| crystal | space group | functional | result |
|---|---|---|---|
| EuCo2P2 | I4/mmm | DFT-r2SCAN | average volume per atom 15.4 A^3/atom |
| SrNi2P4 | Fddd | DFT-r2SCAN | mass per unit volume 4.68 g/cm3; ΔE vs. competing phases -27 meV atom⁻¹; cohesive energy Ec 4.25 eV per atom; density of states at the Fermi energy 0.34 per eV per atom |